DFT results

r2SCAN+rVV10 predicts that strontium scandium aluminum telluride (Sr2ScAlTe5) in #36 has a first-neighbor distance r(Al–Te) of 2.56 angstrom, a first-neighbor distance r(Sc–Te) of 2.86 angstrom and a first-neighbor distance r(Sr–Te) of 3.30 angstrom.